[r2SCAN meta-GGA] cerium disulfide (space group Pnma), at 300 K: frequency below which heat is carried in 100 nm grains (50%) = 63 cm-1, frequency below which heat is carried in 100 nm grains (90%) = 135 cm-1
[r²SCAN+rVV10 shifted to the HSE06 gap] C10H14CrN2NaO8 (space group C2/c): refractive index at 589 nm (along b) = 1.59, refractive index at 589 nm (at 47° from c) = 1.67, refractive index at 589 nm (at 24° from a) = 1.68
[r2SCAN meta-GGA] C5HfScW3 (space group Pmm2): density = 12.65 g/cm³, energy above competing phases = 14 meV/atom, cohesive energy = 7.70 eV/atom, states at Fermi level = 0.33 per eV per atom
[HSE06 hybrid DFT] In2WN4 (space group Fd-3m): calculated least direct gap = 3.17 eV
[DFT (PBEsol)] Mn2Ga2Ge (space group P-3m1): magnetic moment = 0.7 μB per atom
[r²SCAN+rVV10] C11H10N2O3 (space group P2_1/m): electrons per atom (filled shells, C 2p) = 2.5, band centre from the valence band top (filled shells, C 2p) = -5.87 eV, electrons per atom (filled shells, H 1s) = 0.6, band centre from the valence band top (filled shells, H 1s) = -6.13 eV, electrons per atom (filled shells, O 2p) = 4.6, band centre from the valence band top (filled shells, O 2p) = -4.01 eV
[r²SCAN+rVV10] I-42d CuGaSe2(110) on R3m BaTiO3(11-20): work of separation = 1.05 J/m², shortest distance across = 1.89 Å, interface dipole = 1.66 eV
[r2SCAN meta-GGA] Ir3B2 (space group Fdd2): field gradient Vzz (B) = -0.34 ×10²¹ V/m², field gradient's asymmetry (B) = 0.81